{"formula": "Co1 Ge2 Mn1 Y1", "sg": "I-4m2", "xc": "r²SCAN", "free-carrier plasma frequency [eV]": 0.54, "rms band velocity at the Fermi level [×10⁵ m/s]": 1.59, "product of electrical resistivity ρ and carrier mean free path λ [×10⁻¹⁶ Ω m²]": 304, "minimum plasma frequency [eV]": 0.46, "Drude plasma energy (maximum over directions) [eV]": 0.69, "product of bulk resistivity and mean free path (ρ_0λ) along the optimal axis [×10⁻¹⁶ Ω m²]": 230}
{"formula": "Al2 Ir3 Sc1", "sg": "P4/mmm", "xc": "r²SCAN", "free-carrier plasma frequency [eV]": 4.10, "rms band velocity at the Fermi level [×10⁵ m/s]": 5.57, "product of electrical resistivity ρ and carrier mean free path λ [×10⁻¹⁶ Ω m²]": 20.2, "minimum plasma frequency [eV]": 3.58, "Drude plasma energy (maximum over directions) [eV]": 4.34, "product of bulk resistivity and mean free path (ρ_0λ) along the optimal axis [×10⁻¹⁶ Ω m²]": 16.9}
{"formula": "C1 N1 Si1 Ti3", "sg": "P-3m1", "xc": "r²SCAN", "free-carrier plasma frequency [eV]": 3.23, "rms band velocity at the Fermi level [×10⁵ m/s]": 4.30, "product of electrical resistivity ρ and carrier mean free path λ [×10⁻¹⁶ Ω m²]": 22.7, "minimum plasma frequency [eV]": 2.58, "Drude plasma energy (maximum over directions) [eV]": 3.51, "product of bulk resistivity and mean free path (ρ_0λ) along the optimal axis [×10⁻¹⁶ Ω m²]": 18.5}
{"formula": "Ga4 Ni2 Y3", "sg": "C2/m", "xc": "r²SCAN", "free-carrier plasma frequency [eV]": 2.92, "rms band velocity at the Fermi level [×10⁵ m/s]": 3.74, "product of electrical resistivity ρ and carrier mean free path λ [×10⁻¹⁶ Ω m²]": 23.5, "minimum plasma frequency [eV]": 2.44, "Drude plasma energy (maximum over directions) [eV]": 3.45, "product of bulk resistivity and mean free path (ρ_0λ) along the optimal axis [×10⁻¹⁶ Ω m²]": 18.3}
{"formula": "Cu1 Mg6 Pt5", "sg": "P2/m", "xc": "r²SCAN", "free-carrier plasma frequency [eV]": 5.89, "rms band velocity at the Fermi level [×10⁵ m/s]": 9.37, "product of electrical resistivity ρ and carrier mean free path λ [×10⁻¹⁶ Ω m²]": 14.4, "minimum plasma frequency [eV]": 5.06, "Drude plasma energy (maximum over directions) [eV]": 6.73, "product of bulk resistivity and mean free path (ρ_0λ) along the optimal axis [×10⁻¹⁶ Ω m²]": 11.5}
{"formula": "molybdenum mononitride", "sg": "P6₃/mmc", "xc": "r²SCAN", "free-carrier plasma frequency [eV]": 6.87, "rms band velocity at the Fermi level [×10⁵ m/s]": 7.29, "product of electrical resistivity ρ and carrier mean free path λ [×10⁻¹⁶ Ω m²]": 7.86, "minimum plasma frequency [eV]": 3.41, "Drude plasma energy (maximum over directions) [eV]": 8.06, "product of bulk resistivity and mean free path (ρ_0λ) along the optimal axis [×10⁻¹⁶ Ω m²]": 5.85}
{"formula": "Co1 Fe1 Mn1 V1", "sg": "F-43m", "xc": "r²SCAN", "free-carrier plasma frequency [eV]": 3.86, "rms band velocity at the Fermi level [×10⁵ m/s]": 4.80, "product of electrical resistivity ρ and carrier mean free path λ [×10⁻¹⁶ Ω m²]": 16.8, "spin polarization P of the electric current [%]": 89}
{"formula": "Mg1 Pt6 Ti5", "sg": "Immm", "xc": "r²SCAN", "free-carrier plasma frequency [eV]": 3.09, "rms band velocity at the Fermi level [×10⁵ m/s]": 3.00, "product of electrical resistivity ρ and carrier mean free path λ [×10⁻¹⁶ Ω m²]": 18.0, "minimum plasma frequency [eV]": 2.82, "Drude plasma energy (maximum over directions) [eV]": 3.50, "product of bulk resistivity and mean free path (ρ_0λ) along the optimal axis [×10⁻¹⁶ Ω m²]": 12.5}
{"formula": "Ge1 La2 Pd1", "sg": "P2₁/m", "xc": "r²SCAN", "free-carrier plasma frequency [eV]": 1.74, "rms band velocity at the Fermi level [×10⁵ m/s]": 3.01, "product of electrical resistivity ρ and carrier mean free path λ [×10⁻¹⁶ Ω m²]": 52.8, "minimum plasma frequency [eV]": 1.26, "Drude plasma energy (maximum over directions) [eV]": 2.00, "product of bulk resistivity and mean free path (ρ_0λ) along the optimal axis [×10⁻¹⁶ Ω m²]": 40.0}
{"formula": "Ga2 Rh4 Sc3", "sg": "P-3m1", "xc": "r²SCAN", "free-carrier plasma frequency [eV]": 3.01, "rms band velocity at the Fermi level [×10⁵ m/s]": 3.34, "product of electrical resistivity ρ and carrier mean free path λ [×10⁻¹⁶ Ω m²]": 20.8, "minimum plasma frequency [eV]": 2.39, "Drude plasma energy (maximum over directions) [eV]": 3.28, "product of bulk resistivity and mean free path (ρ_0λ) along the optimal axis [×10⁻¹⁶ Ω m²]": 18.2}
{"formula": "Al2 Ca6 F1 N1", "sg": "Fm-3m", "xc": "r²SCAN", "free-carrier plasma frequency [eV]": 3.61, "rms band velocity at the Fermi level [×10⁵ m/s]": 4.15, "product of electrical resistivity ρ and carrier mean free path λ [×10⁻¹⁶ Ω m²]": 18.4, "spin polarization P of the electric current [%]": -18}
{"formula": "B3 Ni1 Sc1", "sg": "Cmcm", "xc": "r²SCAN", "free-carrier plasma frequency [eV]": 2.90, "rms band velocity at the Fermi level [×10⁵ m/s]": 3.99, "product of electrical resistivity ρ and carrier mean free path λ [×10⁻¹⁶ Ω m²]": 25.9, "minimum plasma frequency [eV]": 2.54, "Drude plasma energy (maximum over directions) [eV]": 3.36, "product of bulk resistivity and mean free path (ρ_0λ) along the optimal axis [×10⁻¹⁶ Ω m²]": 21.1}
{"formula": "In1 Li3 Se8 U3", "sg": "R-3m", "xc": "r²SCAN", "free-carrier plasma frequency [eV]": 1.65, "rms band velocity at the Fermi level [×10⁵ m/s]": 3.22, "product of electrical resistivity ρ and carrier mean free path λ [×10⁻¹⁶ Ω m²]": 60.3, "minimum plasma frequency [eV]": 0.43, "Drude plasma energy (maximum over directions) [eV]": 2.00, "product of bulk resistivity and mean free path (ρ_0λ) along the optimal axis [×10⁻¹⁶ Ω m²]": 41.3}
{"formula": "Cu5ZnGa2", "sg": "I4/mmm", "xc": "r²SCAN", "free-carrier plasma frequency [eV]": 8.40, "rms band velocity at the Fermi level [×10⁵ m/s]": 11.9, "product of electrical resistivity ρ and carrier mean free path λ [×10⁻¹⁶ Ω m²]": 8.52, "minimum plasma frequency [eV]": 8.21, "Drude plasma energy (maximum over directions) [eV]": 8.76, "product of bulk resistivity and mean free path (ρ_0λ) along the optimal axis [×10⁻¹⁶ Ω m²]": 7.94}
{"formula": "Fe2 In1 Y1", "sg": "Pmma", "xc": "r²SCAN", "free-carrier plasma frequency [eV]": 3.44, "rms band velocity at the Fermi level [×10⁵ m/s]": 3.77, "product of electrical resistivity ρ and carrier mean free path λ [×10⁻¹⁶ Ω m²]": 18.0, "minimum plasma frequency [eV]": 3.19, "Drude plasma energy (maximum over directions) [eV]": 3.84, "product of bulk resistivity and mean free path (ρ_0λ) along the optimal axis [×10⁻¹⁶ Ω m²]": 15.8}
{"formula": "Sc6IrP2", "sg": "P-62m", "xc": "r²SCAN", "free-carrier plasma frequency [eV]": 2.05, "rms band velocity at the Fermi level [×10⁵ m/s]": 2.55, "product of electrical resistivity ρ and carrier mean free path λ [×10⁻¹⁶ Ω m²]": 31.2, "minimum plasma frequency [eV]": 1.46, "Drude plasma energy (maximum over directions) [eV]": 2.89, "product of bulk resistivity and mean free path (ρ_0λ) along the optimal axis [×10⁻¹⁶ Ω m²]": 15.7}
{"formula": "Au1 Cu1 Si1", "sg": "Fmmm", "xc": "r²SCAN", "free-carrier plasma frequency [eV]": 4.61, "rms band velocity at the Fermi level [×10⁵ m/s]": 9.41, "product of electrical resistivity ρ and carrier mean free path λ [×10⁻¹⁶ Ω m²]": 22.3, "minimum plasma frequency [eV]": 3.78, "Drude plasma energy (maximum over directions) [eV]": 5.35, "product of bulk resistivity and mean free path (ρ_0λ) along the optimal axis [×10⁻¹⁶ Ω m²]": 17.3}
{"formula": "ScTaAl", "sg": "P4/nmm", "xc": "r²SCAN", "free-carrier plasma frequency [eV]": 3.60, "rms band velocity at the Fermi level [×10⁵ m/s]": 4.57, "product of electrical resistivity ρ and carrier mean free path λ [×10⁻¹⁶ Ω m²]": 18.6, "minimum plasma frequency [eV]": 1.60, "Drude plasma energy (maximum over directions) [eV]": 4.26, "product of bulk resistivity and mean free path (ρ_0λ) along the optimal axis [×10⁻¹⁶ Ω m²]": 13.8}
{"formula": "Bi2 Se7 Sn4", "sg": "C2/m", "xc": "r2SCAN+rVV10", "free-carrier plasma frequency [eV]": 1.07, "rms band velocity at the Fermi level [×10⁵ m/s]": 4.59, "product of electrical resistivity ρ and carrier mean free path λ [×10⁻¹⁶ Ω m²]": 221, "minimum plasma frequency [eV]": 0.63, "Drude plasma energy (maximum over directions) [eV]": 1.58, "product of bulk resistivity and mean free path (ρ_0λ) along the optimal axis [×10⁻¹⁶ Ω m²]": 111}
{"formula": "Sc2Ti2SbAs", "sg": "I4mm", "xc": "r²SCAN", "free-carrier plasma frequency [eV]": 1.84, "rms band velocity at the Fermi level [×10⁵ m/s]": 2.21, "product of electrical resistivity ρ and carrier mean free path λ [×10⁻¹⁶ Ω m²]": 34.8, "minimum plasma frequency [eV]": 1.60, "Drude plasma energy (maximum over directions) [eV]": 1.95, "product of bulk resistivity and mean free path (ρ_0λ) along the optimal axis [×10⁻¹⁶ Ω m²]": 31.3}
{"formula": "chromium aluminium carbide", "sg": "R-3m", "xc": "r²SCAN", "free-carrier plasma frequency [eV]": 1.45, "rms band velocity at the Fermi level [×10⁵ m/s]": 1.89, "product of electrical resistivity ρ and carrier mean free path λ [×10⁻¹⁶ Ω m²]": 48.9, "minimum plasma frequency [eV]": 0.98, "Drude plasma energy (maximum over directions) [eV]": 1.64, "product of bulk resistivity and mean free path (ρ_0λ) along the optimal axis [×10⁻¹⁶ Ω m²]": 39.5}
{"formula": "C4 Hf1 Sc1 Ta2", "sg": "P2/m", "xc": "r²SCAN", "free-carrier plasma frequency [eV]": 5.45, "rms band velocity at the Fermi level [×10⁵ m/s]": 8.38, "product of electrical resistivity ρ and carrier mean free path λ [×10⁻¹⁶ Ω m²]": 14.1, "minimum plasma frequency [eV]": 5.40, "Drude plasma energy (maximum over directions) [eV]": 5.50, "product of bulk resistivity and mean free path (ρ_0λ) along the optimal axis [×10⁻¹⁶ Ω m²]": 13.8}
{"formula": "Ce2 Rb2 S6 Sc1", "sg": "C2/m", "xc": "r2SCAN+rVV10", "free-carrier plasma frequency [eV]": 0.15, "rms band velocity at the Fermi level [×10⁵ m/s]": 0.14, "product of electrical resistivity ρ and carrier mean free path λ [×10⁻¹⁶ Ω m²]": 314, "minimum plasma frequency [eV]": 0.02, "Drude plasma energy (maximum over directions) [eV]": 0.20, "product of bulk resistivity and mean free path (ρ_0λ) along the optimal axis [×10⁻¹⁶ Ω m²]": 195}
{"formula": "In2 Ni1 Y1", "sg": "Cmcm", "xc": "r²SCAN", "free-carrier plasma frequency [eV]": 3.63, "rms band velocity at the Fermi level [×10⁵ m/s]": 5.07, "product of electrical resistivity ρ and carrier mean free path λ [×10⁻¹⁶ Ω m²]": 20.2, "minimum plasma frequency [eV]": 2.88, "Drude plasma energy (maximum over directions) [eV]": 4.35, "product of bulk resistivity and mean free path (ρ_0λ) along the optimal axis [×10⁻¹⁶ Ω m²]": 14.2}
{"formula": "Al5 Ga3 La2", "sg": "P-4m2", "xc": "r²SCAN", "free-carrier plasma frequency [eV]": 4.64, "rms band velocity at the Fermi level [×10⁵ m/s]": 6.09, "product of electrical resistivity ρ and carrier mean free path λ [×10⁻¹⁶ Ω m²]": 15.1, "minimum plasma frequency [eV]": 4.38, "Drude plasma energy (maximum over directions) [eV]": 5.13, "product of bulk resistivity and mean free path (ρ_0λ) along the optimal axis [×10⁻¹⁶ Ω m²]": 11.9}
{"formula": "B4 Pt1 Sc1", "sg": "Pbam", "xc": "r²SCAN", "free-carrier plasma frequency [eV]": 2.91, "rms band velocity at the Fermi level [×10⁵ m/s]": 3.27, "product of electrical resistivity ρ and carrier mean free path λ [×10⁻¹⁶ Ω m²]": 22.0, "minimum plasma frequency [eV]": 2.80, "Drude plasma energy (maximum over directions) [eV]": 3.02, "product of bulk resistivity and mean free path (ρ_0λ) along the optimal axis [×10⁻¹⁶ Ω m²]": 21.2}
{"formula": "C4 Nb2 Ta1 Ti1", "sg": "P2/m", "xc": "r²SCAN", "free-carrier plasma frequency [eV]": 6.42, "rms band velocity at the Fermi level [×10⁵ m/s]": 7.32, "product of electrical resistivity ρ and carrier mean free path λ [×10⁻¹⁶ Ω m²]": 9.02, "minimum plasma frequency [eV]": 6.19, "Drude plasma energy (maximum over directions) [eV]": 6.54, "product of bulk resistivity and mean free path (ρ_0λ) along the optimal axis [×10⁻¹⁶ Ω m²]": 8.71}
{"formula": "Cu7Ag", "sg": "Fmmm", "xc": "r²SCAN", "free-carrier plasma frequency [eV]": 8.67, "rms band velocity at the Fermi level [×10⁵ m/s]": 11.2, "product of electrical resistivity ρ and carrier mean free path λ [×10⁻¹⁶ Ω m²]": 7.46, "minimum plasma frequency [eV]": 8.39, "Drude plasma energy (maximum over directions) [eV]": 8.85, "product of bulk resistivity and mean free path (ρ_0λ) along the optimal axis [×10⁻¹⁶ Ω m²]": 7.14}
{"formula": "MgRh3Zn4", "sg": "P4/mmm", "xc": "r²SCAN", "free-carrier plasma frequency [eV]": 5.27, "rms band velocity at the Fermi level [×10⁵ m/s]": 7.72, "product of electrical resistivity ρ and carrier mean free path λ [×10⁻¹⁶ Ω m²]": 14.0, "minimum plasma frequency [eV]": 3.72, "Drude plasma energy (maximum over directions) [eV]": 5.89, "product of bulk resistivity and mean free path (ρ_0λ) along the optimal axis [×10⁻¹⁶ Ω m²]": 11.2}
{"formula": "Au4 Cu4 Sn1", "sg": "I4/m", "xc": "r²SCAN", "free-carrier plasma frequency [eV]": 6.42, "rms band velocity at the Fermi level [×10⁵ m/s]": 8.83, "product of electrical resistivity ρ and carrier mean free path λ [×10⁻¹⁶ Ω m²]": 11.4, "minimum plasma frequency [eV]": 5.93, "Drude plasma energy (maximum over directions) [eV]": 7.29, "product of bulk resistivity and mean free path (ρ_0λ) along the optimal axis [×10⁻¹⁶ Ω m²]": 9.43}
{"formula": "Ni3 Pt3 Sn2", "sg": "Pmmm", "xc": "r²SCAN", "free-carrier plasma frequency [eV]": 1.53, "rms band velocity at the Fermi level [×10⁵ m/s]": 2.03, "product of electrical resistivity ρ and carrier mean free path λ [×10⁻¹⁶ Ω m²]": 50.1, "minimum plasma frequency [eV]": 1.45, "Drude plasma energy (maximum over directions) [eV]": 1.63, "product of bulk resistivity and mean free path (ρ_0λ) along the optimal axis [×10⁻¹⁶ Ω m²]": 43.6}
{"formula": "Ca3 In2 Pd7", "sg": "R-3m", "xc": "r²SCAN", "free-carrier plasma frequency [eV]": 3.38, "rms band velocity at the Fermi level [×10⁵ m/s]": 4.67, "product of electrical resistivity ρ and carrier mean free path λ [×10⁻¹⁶ Ω m²]": 21.2, "minimum plasma frequency [eV]": 2.99, "Drude plasma energy (maximum over directions) [eV]": 4.05, "product of bulk resistivity and mean free path (ρ_0λ) along the optimal axis [×10⁻¹⁶ Ω m²]": 15.6}